Calculated properties

| Compound | Symmetry | Method | Remark | Result | observed |
|---|---|---|---|---|---|
| amorphous Ge20S68Te12 | - | r2SCAN+rVV10 | a learned potential made the glass | density (d) 3.018 g/cm³; Young modulus 14.385 GPa; average number of nearest neighbors per atom 2.417; mean bond length ⟨d⟩ 2.257 Å; ΔE_f -0.127 eV per atom | - |
| Sr2AlWO6 | Fm-3m | r2SCAN meta-GGA | - | theoretical density 6.89 g/cm³; energy relative to competing phases 45 meV atom⁻¹; cohesive energy 6.22 eV per atom; DOS at E_F 0.33 per eV per atom | - |
| wolframite-type nickel molybdate | - | r2SCAN+U | - | theoretical density 5.69 g/cm³; energy relative to competing phases -65 meV atom⁻¹ | - |
| amorphous HfAlZrON (25.5 at.% Hf, 7.5 at.% Al, 4.5 at.% Zr, 45 at.% O and 17.5 at.% N) | - | r2SCAN+rVV10 | a learned potential made the glass | density (d) 8.299 g/cm³; Young modulus 163.567 GPa; mean cation coordination number 5.791; mean bond length ⟨d⟩ 2.086 Å; ΔE_f -3.030 eV per atom | - |
| amorphous SiBON (39.2 at.% Si, 2.5 at.% B, 10.5 at.% O and 47.8 at.% N) | - | r2SCAN+rVV10 | a learned potential made the glass | mass per unit volume 2.93 g/cm³ | - |
| HfNbGe2 | No. 166 | r2SCAN meta-GGA | - | theoretical density 9.171 g/cm³; mean nearest-neighbor separation 2.648 Å; lattice constant a 3.749 Å; lattice constant c 18.59 Å; Nb-site bond length averaged over the 6 nearest neighbours 2.633 Å | - |
| wurtzite AlSb | P63mc | r2SCAN+rVV10 | - | theoretical density 4.23 g/cm³; energy relative to competing phases 7 meV atom⁻¹; cohesive energy 3.50 eV per atom | AlSb (F-43m): cohesive energy 160 kcal/mol, or 3.47 eV per atom; AlSb (cubic, F-43m): density 4.26 g/cm³ (298 K) |
| Ag2ICl2 | No. 71 | r2SCAN meta-GGA | - | theoretical density 5.02 g/cm³; cohesive energy 2.41 eV per atom; DOS at E_F 0.37 per eV per atom | - |
| RbLi2Bi2SbTe3Se3 | No. 8 | r2SCAN+rVV10 | - | theoretical density 5.50 g/cm³; energy relative to competing phases 51 meV atom⁻¹; cohesive energy 2.98 eV per atom | - |
| CaAgTeF | No. 129 | r2SCAN meta-GGA | - | theoretical density 5.87 g/cm³; energy relative to competing phases 38 meV atom⁻¹; cohesive energy 4.10 eV per atom | - |
| Pb2Ti12W6N21 | No. 147 | r2SCAN meta-GGA | - | theoretical density 8.44 g/cm³; cohesive energy 6.38 eV per atom; DOS at E_F 0.26 per eV per atom | - |
| Ge2STe | No. 122 | r2SCAN meta-GGA | - | theoretical density 4.914 g/cm³; mean nearest-neighbor separation 2.642 Å; lattice constant a 7.132 Å; lattice constant c 8.103 Å; Ge-site bond length averaged over the 4 nearest neighbours 2.724 Å | - |